crystal; symmetry; theory; result
LaTiN2; Pmmn; r2SCAN; "conventional cell volume 111.9 Å³; number of atoms in the cell 8; volume per atom 13.99 Å³"
CsCu2VTe4; C2; r2SCAN+rVV10; unit cell volume (Z = 4) 975.0 Å³
CuCo3; P63/mmc; PBEsol; "volume of the conventional unit cell 85.07 Å³; number of atoms in the cell 8"
CdNi2La2; Cmmm; r2SCAN+rVV10; "cell volume V 225.7 Å³; number of atoms in the cell 10"
TiHfCa3O7; I4mm; r2SCAN; unit cell volume (Z = 2) 311.7 Å³
Fe2K3Cl7; I4/mmm; PBE; "cell volume 621.3 Å³; number of atoms in the cell 24"
RhAgNa2Cl6; Fm-3m; OFR2; "volume of the conventional unit cell (Z = 4) 941.3 Å³; volume per atom 23.53 Å³"
TiCdSO6; P312; r2SCAN+rVV10; "conventional cell volume 96.13 Å³; number of formula units Z 1"
NiTaGe2Si2; F222; LDA; "unit cell volume 342.3 Å³; number of formula units Z 4"
VMn; Pm-3m; r2SCAN; volume of the conventional unit cell (2 atoms) 23.30 Å³
Ge2SeCl2; P-3m1; r2SCAN+D4; "cell volume 123.8 Å³; number of atoms in the cell 5"
RbLi2F3; Immm; LDA; volume of the conventional unit cell (12 atoms) 136.5 Å³
lutetium orthovanadate; Cmcm; r2SCAN+rVV10; cell volume V (Z = 4) 337.1 Å³
Hg3Zn2SeTe4; C2; PET-OMat-S+D3(BJ) (machine-learned potential); "cell volume 618.2 Å³; number of formula units Z 2"
Y8BiSb3S6; P-6m2; PET-OMat-S (machine-learned potential); "cell volume 504.2 Å³; number of atoms in the cell 18"
SnLu2Te4; C2/m; r2SCAN+rVV10; cell volume V (14 atoms) 465.4 Å³